DFT results

DFT-r2SCAN predicts that Sc4BiS2 [Cmcm] has a second-largest principal plasma energy ħω_p as a fraction of the largest of 0.84, a flat-surface solar absorptance of 50 %, a visible light transmittance of a film 10 nm thick of 41 %, a −ε′/ε″ (633 nm) of 0.03, a reflectance (633 nm) of 48 % and a polarization-dependent reflectance difference (633 nm) of 4 points.

r2SCAN with HSE06 band edges predicts that a nitrogen-for-oxygen substitution in ilmenite zinc tin trioxide has a (+3/+1) level relative to the valence band maximum of 0.84 eV, a (+3/+1) level's depth below the conduction band minimum of 2.52 eV, a (+1/0) level relative to the valence band maximum of 1.14 eV, a (+1/0) level's depth below the conduction band minimum of 2.22 eV, a (0/-1) level relative to the valence band maximum of 2.29 eV and a (0/-1) level's depth below the conduction band minimum of 1.06 eV.

r2SCAN+rVV10 predicts that Pm-3m MgAg(100) on Cccm SrGa2Te4(010) has a smallest cross-interface atomic separation of 2.79 angstrom and an interface dipole of 0.93 eV.

r2SCAN+U gives the sodium copper tin fluoride NaCu$_{2}$SnF$_{8}$ [Cmmm, #65] a net magnetization of 0.1 Bohr magnetons per atom.

r2SCAN+rVV10 gives CdI2-type platinum(IV) oxide an avg. Bader charge (Pt) of 1.59 e and an avg. Bader charge (O) of -0.80 e.

DFT-r2SCAN predicts that Ra2As6O11 [P1] has a nearest-neighbour As–O distance of 1.68 angstrom and a nearest-neighbour Ra–O distance of 2.80 angstrom.

DFT-r2SCAN predicts that intermetallic Pt$_{2}$SnBi [P$\bar{6}$m2, #187] has a V/N of 22 Å³ per atom.

DFT-r2SCAN gives intermetallic Mg$_{8}$ZnGa$_{2}$ [Immm, #71] a ΔE$_{f}$ of -0.1 eV atom⁻¹.

DFT-r2SCAN predicts that the (111) Mg$_{3}$GeN surface [Pm$\bar{3}$m, #221] (terminated by a half layer of N over Mg$_{3}$Ge) has a mean tensile surface stress (τ$_{11}$ + τ$_{22}$)/2 of -0.5 N/m.

DFT-r2SCAN gives the lithium cerium neptunium sulfide Li$_{2}$CeNpS$_{4}$ [P2/m, #10] a density-of-states mass of conduction electrons of 0.95 mₑ, a 300 K effective density of conduction-band states N$_{C}$ of 2.3e+19 cm^-3, a ΔE to next CB (same spin) of 0.04 eV, a m$_{dh}$* of 16 mₑ, a valence band effective density of states N$_{v}$ at 300 K of 1.5e+21 cm^-3 and a splitting between the top valence band and the next same-spin band of 0.19 eV.

DFT-r2SCAN gives the (10-11) surface of Ni3(O2)4 [R-3] (ending in 2 O over 2 Ni) a work function φ of 5.5 eV.

DFT-r2SCAN gives the nickel gallium phosphide Ni$_{5}$Ga$_{2}$P [Pbam, #55] a net magnetization of 0.0 Bohr magnetons per atom.

r2SCAN+rVV10 with HSE06 band edges predicts that the Y$_{2}$Si$_{2}$O$_{7}$(110)–Tl(0001) interface has an n-type SBH of 2.19 eV.

r2SCAN + spin-orbit coupling predicts that holes in C6H6N4O3Pb [P-1] has a S at carrier concentration 1e+18 cm⁻³ and T = 600 K of 750 uV/K, a S at carrier concentration 1e+19 cm⁻³ and T = 600 K of 552 uV/K, a S at carrier concentration 1e+20 cm⁻³ and T = 600 K of 353 uV/K and a S at carrier concentration 1e+21 cm⁻³ and T = 600 K of 154 uV/K.

DFT-r2SCAN gives intermetallic Ti$_{2}$Ni$_{5}$Rh [Pbam, #55] a Ti 3d orbital occupancy per atom of 2.9, an occupied Ti 3d band centre relative to E$_{F}$ of -2.73 eV, a Ni 3d orbital occupancy per atom of 8.8, an occupied Ni 3d band centre relative to E$_{F}$ of -2.05 eV, a Rh 4d orbital occupancy per atom of 8.4 and an occupied Rh 4d band centre relative to E$_{F}$ of -3.19 eV.

DFT-r2SCAN predicts that calcium copper arsenate hydroxide [P2$_{1}$2$_{1}$2$_{1}$, #19] has a u$_{rms}$(O) along a at 298 K of 0.087 angstrom, an RMS atomic displacement (O, b axis, 298 K) of 0.094 angstrom and a square root of the c-axis mean-square displacement (MSD) of O at 298 K of 0.099 angstrom.